* K₃AuGe₄ (#59): PET-OMat-S+D3(BJ) (machine-learned potential) unit cell volume 467.6 Å³, number of formula units Z 2
* Ba₁₂Ag₆Sn (#204): DFT (r2SCAN) unit cell volume 1599 Å³, number of formula units Z 2
* Fe₃Co₂NiSi₂ (#115): DFT (r2SCAN) unit cell volume 88.24 Å³, number of atoms in the cell 8
* RbPb₂P₅O₁₅ (#7): DFT (r2SCAN) unit cell volume 659.2 Å³, number of formula units Z 2
* Mg₃IrO₆ (#148): DFT (PBEsol) unit cell volume (hexagonal axes) 647.6 Å³, number of formula units Z 6, volume per atom 10.79 Å³
* magnesite (MgCO₃): DFT (LDA) unit cell volume (hexagonal axes) 267.3 Å³, number of formula units Z 6
* NbMoSe₂S₂ (#187): GFN1-xTB (tight binding) unit cell volume 106.5 Å³, number of atoms in the cell 6
* LiMnWCl₆ (#5): r2SCAN+U unit cell volume 423.4 Å³, number of formula units Z 2
* NaScVF6 (P42nm): r2SCAN+U unit cell volume 236.2 Å³, number of formula units Z 2
* AlBN₂ (#156): PET-OMat-S+D3(BJ) (machine-learned potential) unit cell volume 32.81 Å³, number of atoms in the cell 4, volume per atom 8.202 Å³
* Mn₃TeO₆ (#148): PET-OMat-S (machine-learned potential) (remark: not the ground state) unit cell volume (hexagonal axes) 760.8 Å³, number of atoms in the cell 60
* WBiBr (#187): PBE+D3(BJ) unit cell volume (6 atoms) 136.0 Å³